Simulation summary

crystal & space group & method & bulk resistivity times mean free path along the axis where the product is largest [×10⁻¹⁶ Ω m²] \\
\hline
calcium ruthenium rhodium germanide Ca2RuRhGe2 & P-4m2 & r2SCAN & 40.0 \\